Calculated properties

Li2Mg3ZrO6 (Fddd, #70) / HSE06 / formation energy per atom -2.79 eV per atom
In2GaAl3P6 (P31m, #157) / r²SCAN-L / formation energy per atom -0.55 eV per atom